With r2SCAN, we obtain for MgZnS2 (space group P3m1) (at 600 K) a phonon frequency below which 50% of the heat is carried of 55 1/cm and a phonon frequency below which 90% of the heat is carried of 135 1/cm.
Calculations on triclinic Sr2V2O7 (space group P-1) (at 600 K) with r2SCAN yield a phonon frequency below which 50% of the heat is carried of 50 1/cm and a phonon frequency below which 90% of the heat is carried of 411 1/cm.
Calculations on tetragonal AgIn3As2S2 (space group P-4m2) (at 600 K) with r²SCAN+rVV10 yield a phonon frequency below which 50% of the heat is carried of 52 1/cm and a phonon frequency below which 90% of the heat is carried of 131 1/cm.
With r²SCAN+rVV10, we obtain for orthorhombic PdSe2 (space group Pbca) (at 300 K) a phonon frequency below which 50% of the heat is carried of 45 1/cm and a phonon frequency below which 90% of the heat is carried of 157 1/cm.
Calculations on monoclinic Bi3FeO7 (space group P2_1) (at 300 K) with r²SCAN+U yield a phonon frequency below which 50% of the heat is carried of 35 1/cm and a phonon frequency below which 90% of the heat is carried of 142 1/cm.
Calculations on trigonal LaInTeO6 (space group P-31c) (at 600 K) with r2SCAN yield a phonon frequency below which 50% of the heat is carried of 57 1/cm and a phonon frequency below which 90% of the heat is carried of 183 1/cm.
With r2SCAN, we obtain for pyrite-type MgO2 (at 300 K) a phonon frequency below which 50% of the heat is carried of 168 1/cm and a phonon frequency below which 90% of the heat is carried of 345 1/cm.
Calculations on monoclinic Ba3SrCa2Te6 (space group C2/m) (at 600 K) with r²SCAN+rVV10 yield a phonon frequency below which 50% of the heat is carried of 41 1/cm and a phonon frequency below which 90% of the heat is carried of 82 1/cm.
Calculations on fluorite-type SrF2 (at 300 K) with r2SCAN yield a phonon frequency below which 50% of the heat is carried of 77 1/cm and a phonon frequency below which 90% of the heat is carried of 225 1/cm.
Calculations on monoclinic FeTh2Se5 (space group C2/c) (at 600 K) with r2SCAN yield a phonon frequency below which 50% of the heat is carried of 34 1/cm and a phonon frequency below which 90% of the heat is carried of 88 1/cm.
With r2SCAN, we obtain for perovskite TbRhO3 (at 300 K) a phonon frequency below which 50% of the heat is carried of 67 1/cm and a phonon frequency below which 90% of the heat is carried of 241 1/cm.
With r2SCAN, we obtain for orthorhombic Gd2WO6 (space group P2_12_12_1) (at 600 K) a phonon frequency below which 50% of the heat is carried of 43 1/cm and a phonon frequency below which 90% of the heat is carried of 113 1/cm.
With r2SCAN, we obtain for orthorhombic VCr2Ga (space group Ama2) (at 300 K) a phonon frequency below which 50% of the heat is carried of 122 1/cm and a phonon frequency below which 90% of the heat is carried of 202 1/cm.
Calculations on orthorhombic Gd3NbO7 (space group Pnma) (at 300 K) with r2SCAN yield a phonon frequency below which 50% of the heat is carried of 52 1/cm and a phonon frequency below which 90% of the heat is carried of 251 1/cm.
With r2SCAN, we obtain for Ac4O2S3F2 (space group P-3m1) (at 600 K) a phonon frequency below which 50% of the heat is carried of 53 1/cm and a phonon frequency below which 90% of the heat is carried of 113 1/cm.
Calculations on monoclinic SrRuO3 (space group P2_1/m) (at 300 K) with r2SCAN yield a phonon frequency below which 50% of the heat is carried of 76 1/cm and a phonon frequency below which 90% of the heat is carried of 211 1/cm.